NbOS (Cmmm) | PBEsol | volume of the conventional unit cell 181.9 Å³ | number of formula units Z 4
NiFeNbO4F2 (Pm) | r²SCAN+U | unit-cell volume 201.8 Å³ | number of atoms in the cell 18
Mg4SnGeO8 (Cm) | PBEsol | volume of the conventional unit cell (28 atoms) 282.0 Å³ | volume per atom 10.07 Å³
HfZr3O8 (R-3m) | MACE-MPA-0 (machine-learned potential) | volume of the unit cell (hexagonal axes, 36 atoms) 406.8 Å³
ZrSeTe (C2/m) | rVV10 | unit-cell volume (12 atoms) 347.5 Å³
WGaSi (P4/nmm) | r2SCAN | cell volume 86.10 Å³ | number of formula units Z 2
Hf3TiO8 (P-4m2) | PET-OMat-S (machine-learned potential) | volume of the unit cell (12 atoms) 131.9 Å³ | volume per atom 10.99 Å³
Ga4Al2N3AsP2 (R3) | PET-OMat-S (machine-learned potential) | conventional cell volume (hexagonal axes) 577.7 Å³ | number of formula units Z 3
PdIn (Pm-3m) | PET-MAD-S 1.6 (machine-learned potential) | conventional cell volume 35.11 Å³ | number of atoms in the cell 2 | volume per atom 17.55 Å³
simple cubic arsenic | LDA | conventional cell volume 19.13 Å³ | number of atoms in the cell 1 | volume per atom 19.13 Å³
PtCrRhO6 (P-31c) | r2SCAN | cell volume V (Z = 2) 180.7 Å³ | volume per atom 10.04 Å³
HfZrO4 (Pc) | MACE-MPA-0 (machine-learned potential) | unit cell volume 138.5 Å³ | number of atoms in the cell 12